Computed values

KGeON [Pca21], evaluated at temperature T = 300 K
functional: DFT (r2SCAN)
median MFP of heat-carrying phonons: 33 nm
median heat-carrier speed: 3.0 km/s
median relaxation time τ of the heat carriers: 8.8 ps

Ho(SeO3)F [P21/c], evaluated at temperature T = 300 K
functional: DFT (r2SCAN)
median MFP of heat-carrying phonons: 24 nm
median heat-carrier speed: 2.3 km/s
median relaxation time τ of the heat carriers: 8.4 ps

α-MnS [Fm-3m], evaluated at temperature T = 300 K
functional: DFT (r2SCAN)
remark: These force constants put the top of the spectrum at 303 cm⁻¹, where frozen waves give 320, so the fit is doubtful
median MFP of heat-carrying phonons: 48 nm
median heat-carrier speed: 3.2 km/s
median relaxation time τ of the heat carriers: 15 ps

Ge3Te2Se [P3m1], evaluated at temperature T = 600 K
functional: r2SCAN+rVV10
median MFP of heat-carrying phonons: 4.5 nm
median heat-carrier speed: 1.7 km/s
median relaxation time τ of the heat carriers: 2.5 ps

Cs2NaAsO4 [P21/m], at 300 K
functional: DFT (r2SCAN)
median MFP of heat-carrying phonons: 13 nm
median heat-carrier speed: 1.8 km/s
median relaxation time τ of the heat carriers: 6.5 ps

Ni2MnGeO6 [R3], evaluated at temperature T = 600 K
functional: r2SCAN+U
median MFP of heat-carrying phonons: 26 nm
median heat-carrier speed: 4.2 km/s
median relaxation time τ of the heat carriers: 5.7 ps

Mg3InGaO6 [R3m], evaluated at temperature T = 300 K
functional: DFT (r2SCAN)
median MFP of heat-carrying phonons: 49 nm
median heat-carrier speed: 3.4 km/s
median relaxation time τ of the heat carriers: 15 ps

Sr2MgSbAs [Cmc21], at 300 K
functional: r2SCAN+rVV10
median MFP of heat-carrying phonons: 28 nm
median heat-carrier speed: 1.9 km/s
median relaxation time τ of the heat carriers: 13 ps

Pt2Sc2O7 [Fd-3m], at 600 K
functional: DFT (r2SCAN)
median MFP of heat-carrying phonons: 72 nm
median heat-carrier speed: 3.7 km/s
median relaxation time τ of the heat carriers: 14 ps

TaRu7 [P-6m2], evaluated at temperature T = 300 K
functional: DFT (r2SCAN)
median MFP of heat-carrying phonons: 24 nm
median heat-carrier speed: 2.4 km/s
median relaxation time τ of the heat carriers: 12 ps

Rb2PtC2 [P-3m1], evaluated at temperature T = 300 K
functional: DFT (r2SCAN)
median MFP of heat-carrying phonons: 18 nm
median heat-carrier speed: 6.0 km/s
median relaxation time τ of the heat carriers: 4.0 ps

Fe2P2O7 [P21/c], evaluated at temperature T = 300 K
functional: r2SCAN+U
median MFP of heat-carrying phonons: 3.3 nm
median heat-carrier speed: 2.8 km/s
median relaxation time τ of the heat carriers: 1.3 ps

BaCuP [P-6m2], evaluated at temperature T = 600 K
functional: DFT (r2SCAN)
median MFP of heat-carrying phonons: 18 nm
median heat-carrier speed: 2.4 km/s
median relaxation time τ of the heat carriers: 6.8 ps

NASICON-type CsZr2(PO4)3, evaluated at temperature T = 300 K
functional: DFT (r2SCAN)
median MFP of heat-carrying phonons: 5.0 nm
median heat-carrier speed: 2.6 km/s
median relaxation time τ of the heat carriers: 2.1 ps

AgIn5S8 [F-43m], evaluated at temperature T = 300 K
functional: DFT (r2SCAN)
median MFP of heat-carrying phonons: 56 nm
median heat-carrier speed: 2.1 km/s
median relaxation time τ of the heat carriers: 26 ps

GaCrO3 [C2/c], evaluated at temperature T = 600 K
functional: r2SCAN+U
median MFP of heat-carrying phonons: 78 nm
median heat-carrier speed: 3.8 km/s
median relaxation time τ of the heat carriers: 18 ps

ordered Ba0.25Ca0.75Se [P4/mmm], evaluated at temperature T = 300 K
functional: r2SCAN+rVV10
median MFP of heat-carrying phonons: 26 nm
median heat-carrier speed: 2.3 km/s
median relaxation time τ of the heat carriers: 9.9 ps

Fe(SeO4)F [P-1], evaluated at temperature T = 300 K
functional: r2SCAN+U
median MFP of heat-carrying phonons: 20 nm
median heat-carrier speed: 2.7 km/s
median relaxation time τ of the heat carriers: 6.7 ps

MgZn2TeO6 [C2/c], evaluated at temperature T = 300 K
functional: DFT (r2SCAN)
median MFP of heat-carrying phonons: 120 nm
median heat-carrier speed: 3.3 km/s
median relaxation time τ of the heat carriers: 31 ps

AgBS2 [I-42d], evaluated at temperature T = 600 K
functional: DFT (r2SCAN)
median MFP of heat-carrying phonons: 1.6 nm
median heat-carrier speed: 2.0 km/s
median relaxation time τ of the heat carriers: 1.5 ps

monoclinic GeP, evaluated at temperature T = 300 K
functional: r2SCAN+rVV10
median MFP of heat-carrying phonons: 110 nm
median heat-carrier speed: 2.5 km/s
median relaxation time τ of the heat carriers: 37 ps

Mg2NiWO6 [R3], at 300 K
functional: r2SCAN+U
median MFP of heat-carrying phonons: 60 nm
median heat-carrier speed: 3.6 km/s
median relaxation time τ of the heat carriers: 15 ps

matlockite-type CaClF, evaluated at temperature T = 600 K
functional: DFT (r2SCAN)
median MFP of heat-carrying phonons: 2.1 nm
median heat-carrier speed: 2.9 km/s
median relaxation time τ of the heat carriers: 0.77 ps

Zn2Ga2O5 [R3m], evaluated at temperature T = 600 K
functional: DFT (r2SCAN)
median MFP of heat-carrying phonons: 10 nm
median heat-carrier speed: 2.9 km/s
median relaxation time τ of the heat carriers: 3.2 ps

CaSnIrO6 [P-31c], evaluated at temperature T = 600 K
functional: DFT (r2SCAN)
median MFP of heat-carrying phonons: 14 nm
median heat-carrier speed: 2.5 km/s
median relaxation time τ of the heat carriers: 5.6 ps

spinel CdIn2O4 [Fd-3m], evaluated at temperature T = 600 K
functional: DFT (r2SCAN)
median MFP of heat-carrying phonons: 75 nm
median heat-carrier speed: 2.5 km/s
median relaxation time τ of the heat carriers: 22 ps

BaYCuTe2Se [Cmcm], evaluated at temperature T = 300 K
functional: r2SCAN+rVV10
median MFP of heat-carrying phonons: 27 nm
median heat-carrier speed: 1.9 km/s
median relaxation time τ of the heat carriers: 14 ps

GdZnPO [R-3m], at 300 K
functional: DFT (r2SCAN)
median MFP of heat-carrying phonons: 69 nm
median heat-carrier speed: 2.6 km/s
median relaxation time τ of the heat carriers: 28 ps

HfZrC2 [P4/mmm], at 300 K
functional: DFT (r2SCAN)
median MFP of heat-carrying phonons: 74 nm
median heat-carrier speed: 3.3 km/s
median relaxation time τ of the heat carriers: 25 ps

HfZrSeS5 [Pm], at 600 K
functional: r2SCAN+rVV10
median MFP of heat-carrying phonons: 32 nm
median heat-carrier speed: 2.4 km/s
median relaxation time τ of the heat carriers: 11 ps

MgCd2Te3 [Cc], evaluated at temperature T = 300 K
functional: r2SCAN+rVV10
median MFP of heat-carrying phonons: 170 nm
median heat-carrier speed: 1.6 km/s
median relaxation time τ of the heat carriers: 96 ps

LiMnPO4 [Cmcm], evaluated at temperature T = 300 K
functional: r2SCAN+U
median MFP of heat-carrying phonons: 19 nm
median heat-carrier speed: 3.4 km/s
median relaxation time τ of the heat carriers: 5.1 ps